Computed values

At the r2SCAN meta-GGA level, CaCr$_{2}$Al$_{20}$ (Fd$\bar{3}$m) shows a mean on-site interatomic force constant (IFC) for Ca of 93 N/m, a mean on-site interatomic force constant (IFC) for Cr of 182 N/m and a mean on-site interatomic force constant (IFC) for Al of 104 N/m.
In the lab, unstrained Cu3N (anti-ReO3, Pm-3m) shows an optical gap of 1.92 eV (UV-vis absorption). According to DFT (PBEsol), anti-ReO3 Cu$_{3}$N (+0.75% biaxial strain in the (001) plane) (remark: doubtful: the gap is so narrow that the bands may be crossed or inverted) has a calculated E$_{g}$ of 0.05 eV.
According to r2SCAN meta-GGA, La$_{2}$Cu$_{7}$In$_{3}$ (P2/m) has a lightness (L*) of 79, an a* value of 0.00, a CIELAB yellow-blue coordinate b* of 5 and a colour coordinate C* (CIELAB) of 5.
At the r2SCAN meta-GGA level, KLaP$_{2}$S$_{6}$ (P2$_{1}$/c) shows a mean on-site interatomic force constant (IFC) for K of 26 N/m, a mean on-site interatomic force constant (IFC) for La of 99 N/m, a mean on-site interatomic force constant (IFC) for P of 393 N/m and a mean on-site interatomic force constant (IFC) for S of 146 N/m.
According to r2SCAN+rVV10, amorphous lanthanum aluminum hafnium oxide (La$_{0.39}$Al$_{0.31}$Hf$_{0.3}$O$_{1.65}$) (remark: a learned potential made the glass) has a ρ of 6.474 g/cm^3, an E-modulus of 111.989 GPa, an avg. CN of cations of 5.960, a bond length averaged over all bonds of 2.217 Å and an energy of formation from the elements of -3.612 eV per atom.
According to r2SCAN+rVV10, CoPt3Se8 (R-3m) has a density of states at the Fermi energy including spin-orbit interaction of 0.30 per eV per atom.
According to r2SCAN+rVV10 with HSE06 band edges, 1L-YOBr/1L-Mo$_{0.25}$W$_{0.75}$Se$_{2}$ has a band offset CBM(YOBr) − CBM(Mo$_{0.25}$W$_{0.75}$Se$_{2}$) of 1.45 eV.
At the r2SCAN + spin-orbit coupling level, Hg3TeS2 (Cc) (remark: The undoped crystal's own electrons and holes change the coefficient by 10 μV/K or more up to 10¹⁹ per cm³ at 300 K, up to 10²⁰ at 600 K and up to 10²⁰ at 900 K, and the second set's often at heavier doping and lower temperature too. Those values, of which some even have their sign reversed, hang on the gap, and on giving electrons and holes the same relaxation time. r2SCAN usually makes a gap too narrow) shows an undoped thermopower S at 300 K with relaxation time inversely proportional to the DOS of -107 μV/K, an undoped thermopower S at 600 K with relaxation time inversely proportional to the DOS of -76 μV/K and an undoped thermopower S at 900 K with relaxation time inversely proportional to the DOS of -62 μV/K.
At the HSE06 hybrid DFT level, SrSO$_{3}$ (Pnma) shows a calculated min. direct gap of 6.26 eV and a calculated SOC-corrected band gap of 6.25 eV.
According to r2SCAN+rVV10, C$_{14}$H$_{16}$FeN$_{2}$O$_{6}$ (P2$_{1}$/c) has a calculated E$_{g}$ of 1.11 eV.
At the r2SCAN + spin-orbit coupling level, Fe13Co2 (C2/m) shows a magnetic anisotropy constant K of 0.084 MJ/m³, an E$_{MCA}$ of 0.0061 meV per magnetic atom, a magnetocrystalline anisotropy field μ₀H_A of 0.083 T, a κ (magnetic hardness) of 0.13, an upper limit of the energy product of 162 kJ/m³ and a spin part of the magnetisation of 2.54 T.
At the HSE06 hybrid DFT level, Na on Cd's site next to a vacancy of Te in zinc-blende CdTe (F-43m) shows an E$_{bind}$ (isolated defects minus complex) for E$_{F}$ at the VBM of 0.86 eV, an E$_{bind}$ (isolated defects minus complex) for E$_{F}$ at midgap of 0.86 eV, an E$_{bind}$ (isolated defects minus complex) for E$_{F}$ at the CBM of 0.57 eV and an E$_{bind}$ (isolated defects minus complex) for neutral defects of 1.61 eV.
At the r2SCAN meta-GGA level, RbLiZrF$_{6}$ (P$\bar{3}$1c) shows a distance to the convex hull of 37 meV atom⁻¹, a cohesive energy (E$_{coh}$) of 5.13 eV per atom and a mass density of 3.20 g/cm^3.
At the r2SCAN+U level, CuMnTe4O10 (P42/nbc) shows a first moment of the normalized copper partial phonon density of states of 189 cm^-1, a first moment of the normalized manganese partial phonon density of states of 180 cm^-1, a first moment of the normalized tellurium partial phonon density of states of 181 cm^-1 and a first moment of the normalized oxygen partial phonon density of states of 424 cm^-1.
At the DFT (PBEsol) level, Pt$_{6}$Mn$_{5}$Fe (C2/m) (on the lattice of Ni6Mn5Fe) (remark: doubtful) shows an average DOS within approximately ±0.4 eV of the Fermi level of 1.096 states/eV per atom, a spin polarisation in the vicinity of the Fermi level of 3.80 % and a highest spin moment of any atom of 0.963 μB.
At the r2SCAN meta-GGA level, CrB-type LaGa shows a volume per atom of 28.0 A^3/atom.
At the r2SCAN+U level, NiP$_{4}$O$_{11}$ (P2$_{1}$/c) shows a N$_{V}$ (300 K) of 3.8e+20 cm⁻³, an energy separation to the next valence band of the same spin of 0.00 eV and an energy separation between the spin-up and spin-down valence-band maxima of 0.29 eV.
At the r2SCAN meta-GGA level, Zr$_{2}$Ir$_{5}$Ga (Pbam) shows a magnitude of the Ga quadrupole coupling constant of 17.5 MHz and a highest NQR transition frequency for Ga of 9.08 MHz.
At the r2SCAN meta-GGA level, FeNi$_{2}$RhN (P4/mmm) shows a spectral reflectance R(λ) at 450 nm of 47 %, a spectral reflectance R(λ) at 550 nm of 51 %, a spectral reflectance R(λ) at 633 nm of 54 % and a spectral reflectance R(λ) at 650 nm of 54 %.
According to HSE06 + spin-orbit coupling, InAlAs$_{2}$ (R3m) has a S$_{a}$ (undoped, 900 K) of -403 μV/K and a Seebeck tensor component S$_{cc}$ at 900 K without doping of -662 μV/K.
According to r2SCAN meta-GGA, Sr2CaPt4Sn3 (P-4m2) has an average QTAIM charge of Sr of 1.44 e, an average QTAIM charge of Ca of 1.32 e, an average QTAIM charge of Pt of -1.33 e and an average QTAIM charge of Sn of 0.37 e.
At the TASK level, RbLiCd$_{3}$O$_{4}$ (Cm) shows a reciprocal of the direction-averaged inverse hole effective mass of 1.146 m0.
According to r2SCAN meta-GGA, V12Co (R-3m) has a calculated E$_{g}$ of 0.00 eV.
According to r2SCAN meta-GGA, Cd$_{3}$Hg$_{2}$Zn$_{3}$S$_{8}$ (P3m1) has a lowest zone-center optical phonon frequency (negative if imaginary) of 16.70 cm^-1.
According to r2SCAN meta-GGA, TiNiRhGa (I$\bar{4}$m2) has a 3d orbital population per Ti atom (occupied states) of 2.8, a normalized first moment of the occupied Ti 3d projected density of states about E$_{F}$ of -2.65 eV, a 3d orbital population per Ni atom (occupied states) of 8.8, a normalized first moment of the occupied Ni 3d projected density of states about E$_{F}$ of -2.38 eV, a 4d orbital population per Rh atom (occupied states) of 8.3 and a normalized first moment of the occupied Rh 4d projected density of states about E$_{F}$ of -3.36 eV.
According to r2SCAN meta-GGA, CaLa$_{2}$S$_{4}$ (I$\bar{4}$2d) has a first moment of the normalized calcium partial phonon density of states of 157 cm^-1, a first moment of the normalized lanthanum partial phonon density of states of 111 cm^-1 and a first moment of the normalized sulfur partial phonon density of states of 210 cm^-1.
According to r2SCAN meta-GGA, the (100) surface of Pd8Sb (I4/mmm) has a surface formation energy of 1.53 J m-2.
At the r2SCAN meta-GGA level, CaMgP (I4/mmm) shows a lightness (L*) of 69, an a* value of 0.00, a CIELAB yellow-blue coordinate b* of 3 and a colour coordinate C* (CIELAB) of 3.
At the HSE06 hybrid DFT level, AlB$_{2}$N$_{3}$ (P$\bar{4}$m2) shows a calculated E$_{g}$ (direct) of 4.710 eV.
At the r2SCAN meta-GGA level, CsKSiF$_{6}$ (P312) shows a distance to the convex hull of 60 meV atom⁻¹, a cohesive energy (E$_{coh}$) of 4.64 eV per atom and a mass density of 2.89 g/cm^3.
According to r2SCAN meta-GGA, PtAuTeO$_{6}$ (C2/c) has a distance to the convex hull of 57 meV atom⁻¹, a cohesive energy (E$_{coh}$) of 3.75 eV per atom, a mass density of 8.90 g/cm^3 and a formation energy with SOC of -0.595 eV per atom.
At the r2SCAN meta-GGA level, InBO$_{2}$ (P4$_{1}$) shows a distance to the convex hull of 76 meV atom⁻¹, a cohesive energy (E$_{coh}$) of 5.50 eV per atom and a mass density of 4.30 g/cm^3.